DFT results

1. O0.5714In0.1429Ga0.1429Zn0.1429 glass, Ga vacancy: HSE (remark: this method missed its lab check; a learned potential made the glass; often inside a band) standard deviation over sites of the vertical level above valence band (charge -2 to -3) 0.26 eV
2. O0.6667Ge0.3333 glass, Bi on the Ge site: HSE (remark: this method missed its lab check; a learned potential made the glass; only 2 of 6 sites gave a value) standard deviation over sites of the vertical level above valence band (charge -2 to -1) 0.72 eV
3. O0.6La0.2Al0.2 glass, C in an interstitial position: HSE (remark: this method missed its lab check; a learned potential made the glass; only 3 of 6 sites gave a value; often inside a band) standard deviation over sites of the vertical level above valence band (charge +2 to +3) 0.10 eV
4. Si0.4N0.4O0.2 glass, H on the O site: HSE (remark: this method missed its lab check in oxides; a learned potential made the glass; only 3 of 6 sites gave a value) standard deviation over sites of the vertical level above valence band (charge -1 to 0) 0.03 eV
5. amorphous SnO2, interstitial Cu: HSE (remark: this method missed its lab check; a learned potential made the glass; often inside a band) standard deviation over sites of the vertical level above valence band (charge +2 to +3) 0.22 eV